Simulation summary

CuMnSbS4 in Imma; r²SCAN; log moment slope with log volume 0.54; hydrostatic bulk modulus 76.1 GPa
La5Pd2Bi in I4/mcm; r²SCAN; log moment slope with log volume 0.46; hydrostatic bulk modulus 49.8 GPa
GdNi3Al9 in R32; r²SCAN; log moment slope with log volume 0.05; hydrostatic bulk modulus 113 GPa
Mn3CoAs2 in P-4m2; r²SCAN; log moment slope with log volume 0.61; hydrostatic bulk modulus 92.5 GPa
Ba2YTiO6 in Fm-3m; r²SCAN; log moment slope with log volume 0.41; hydrostatic bulk modulus 138 GPa
Ti4CrIn3 in P4/mmm; r²SCAN; log moment slope with log volume 3.52; hydrostatic bulk modulus 109 GPa
Ti2FeRu in P4/mmm; r²SCAN; log moment slope with log volume 6.49; hydrostatic bulk modulus 183 GPa
TiMn4Ga in C2/m; r²SCAN; log moment slope with log volume 0.79; hydrostatic bulk modulus 87.0 GPa
TaMnAl in Imma; r²SCAN; log moment slope with log volume 1.52; hydrostatic bulk modulus 149 GPa
La12Co6Ni in Im-3; r²SCAN; log moment slope with log volume 2.57; hydrostatic bulk modulus 36.6 GPa
ScTi3As2 in I4mm; r²SCAN; log moment slope with log volume 2.62; hydrostatic bulk modulus 123 GPa
TmMn6Ge6 in P6/mmm; r²SCAN (remark: 4f moments left out); log moment slope with log volume 1.00; hydrostatic bulk modulus 135 GPa
BaAg2MnS4 in I222; r²SCAN; log moment slope with log volume 0.94; hydrostatic bulk modulus 46.4 GPa
Mn4GaC2As in P-6m2; r²SCAN; log moment slope with log volume 1.33; hydrostatic bulk modulus 156 GPa
MnIr4Al3 in I4/mmm; r²SCAN; log moment slope with log volume 0.39; hydrostatic bulk modulus 242 GPa
Ba5Ga2Bi in I4/mcm; r²SCAN; log moment slope with log volume 0.64; hydrostatic bulk modulus 22.0 GPa
Y3Ni13B2 in P6/mmm; r²SCAN; log moment slope with log volume 1.90; hydrostatic bulk modulus 169 GPa
Ti2PdZn in I4/mmm; r²SCAN; log moment slope with log volume 0.94; hydrostatic bulk modulus 133 GPa
B2 MnZn in Pm-3m; r²SCAN; log moment slope with log volume 0.54; hydrostatic bulk modulus 93.2 GPa
ScFeRu4Ga2 in P4/mmm; r²SCAN; log moment slope with log volume 0.94; hydrostatic bulk modulus 208 GPa